When Sb on the Te site in double perovskite calcium orthotellurate is calculated with r2SCAN with HSE06 band edges (remark: further charges may be stable), the acceptor level (0/-) above E<sub>v</sub> is 1.39 eV and the acceptor level (0/-) below E<sub>c</sub> is 4.07 eV.